formula, symmetry, system, functional, result
V4FeS8, #194, -, r²SCAN, maximum spin moment within an atomic sphere 3.18 Bohr magnetons; energy by which the best altermagnetic configuration is favored over the best non-altermagnetic one -58 meV per magnetic atom
Ba2AgAs, Fm-3m, -, PBEsol+D3, lowest zone-center optical phonon frequency (negative if imaginary) 78.59 cm^-1
Al6NbZr(001) slab, #123, -, r²SCAN, surface formation energy 2.0 J/m2
Al3Fe2Mn, #47, "neutral point defect V(Al), site 2t at 0.5 0.5 0.17, Al-rich", r²SCAN, defect formation energy (no ionic relaxation) 2.58 eV
AlPbF5, #87, -, r²SCAN, conduction-band effective mass 0.92 mₑ
OsDy2B6, #55, -, r²SCAN, "lightness in the CIE L*a*b* color space 73; CIELAB a* (+ red, − green) -1; b* 0.00; C* value in CIELAB color space 1"
CuY3SiS7, #173, -, r²SCAN, net magnetization 0.0 Bohr magnetons per atom
YMg4Ga2, P42/mnm, -, r²SCAN, "lightness in the CIE L*a*b* color space 83; CIELAB a* (+ red, − green) -1; b* 4; C* value in CIELAB color space 4"